{"formula": "B20 RuGe", "sg": "P213", "case": "(210) surface", "xc": "the study of adsorption in HSE06 (starting from r2SCAN's structures)", "adsorption energy of O by HSE06 [eV]": 0.55, "adsorption energy of S by HSE06 [eV]": -1.55, "adsorption energy of O less that of S by HSE06 [eV]": 2.097}